r2SCAN run on V47WN24 [Cm] finished: net magnetic moment = 0.00 μB/formula unit
r2SCANh run on SrTi2Nb2O6 [P4/mmm] finished: net magnetic moment = 0.00 μB/formula unit
r2SCAN run on neptunium trifluoride [P63/mmc] finished: net magnetic moment = 4.0 μB/formula unit
r2SCAN+U run on sodium manganese phosphate [Cmcm] finished: net magnetic moment = 0.00 μB/formula unit
PBEsol run on NiLa2SiO6 [P4/mmm] (remark: not the ground state) finished: net magnetic moment = 0.50 μB/formula unit
PBEsol run on OsAc2KSe6 [Fm-3m] (remark: another spin order may be lower) finished: net magnetic moment = 0.72 μB/formula unit
HSE06 run on CdPrCsTe3 [Cmcm] (remark: 4f moments left out) finished: net magnetic moment = 0.00 μB/formula unit
r2SCAN run on Ac6O10 [P-1] finished: net magnetic moment = 0.00 μB/formula unit
OFR2 run on Pb2RuSrO6 [R-3] (remark: another spin order may be lower) finished: net magnetic moment = 1.89 μB/formula unit
r2SCAN run on AcCu3Rb2F12 [R-3m] finished: net magnetic moment = 4.00 μB/formula unit
HSE12 run on Ni2Co3 [I4/mmm] (remark: another spin order may be lower) finished: net magnetic moment = 7.35 μB/formula unit
r2SCAN run on CuVSe2 [I-42d] finished: net magnetic moment = 2.0 μB/formula unit
r2SCAN run on MgHg2ZnSe4 [I-4] finished: net magnetic moment = 0.00 μB/formula unit
HSE06 run on Mn2HfBa3O9 [P-3m1] finished: net magnetic moment = 0.00 μB/formula unit
OFR2 run on Cr2Cu3Ge [P63/mmc] (remark: not the ground state) finished: net magnetic moment = 7.60 μB/formula unit
r2SCAN run on IrLi6KO6 [R-3m] finished: net magnetic moment = 0.00 μB/formula unit